Within DFT (PBEsol), CaCu5-type ThIr$_5$ is found to have a unit cell volume (Z = 1) of 104.0 Å³. Within r²SCAN+rVV10, CuAgBi (space group P-1) is found to have a unit cell volume of 1023 Å³ and a number of formula units Z of 16. SrPdSi3 (space group I4mm) was studied in DFT (r2SCAN), where its unit cell volume equals 186.1 Å³, its number of formula units Z equals 2 and its volume per atom equals 18.61 Å³. Ir4P4TeS3 (space group R3) was studied in PET-OMat-S (machine-learned potential), where its unit cell volume (hexagonal axes) equals 587.0 Å³ and its number of atoms in the cell equals 36. Within DFT (r2SCAN), Nb$_2$Ti$_3$Ir (space group No. 166) is found to have a unit cell volume (hexagonal axes) of 303.7 Å³ and a number of atoms in the cell of 18. FeI4 (space group I-42m) was studied in HSE06+D3(BJ) (remark: doubtful: it relaxed to a cell whose proportions differ from the given one's by over 8%), where its unit cell volume (Z = 2) equals 357.9 Å³. LaIrSi$_2$ (space group No. 63) was studied in DFT (r2SCAN), where its unit cell volume (16 atoms) equals 311.4 Å³. Within DFT (r2SCAN), ScSb$_5$O$_{14}$ (space group No. 2) is found to have a unit cell volume (20 atoms) of 232.2 Å³ and a volume per atom of 11.61 Å³. La$_2$CuFeO$_6$ (space group No. 148) was studied in HSEsol, where its unit cell volume (hexagonal axes) equals 341.4 Å³ and its number of atoms in the cell equals 30. CClN (space group No. 59) was studied in HSE06+D3, where its unit cell volume equals 129.0 Å³ and its number of atoms in the cell equals 6. dizirconium carbide (space group No. 164) was studied in DFT (PBEsol), where its unit cell volume (3 atoms) equals 50.70 Å³. Within r²SCAN+rVV10, RbNaTa2O6 (space group Amm2) is found to have a unit cell volume of 252.4 Å³ and a number of formula units Z of 2.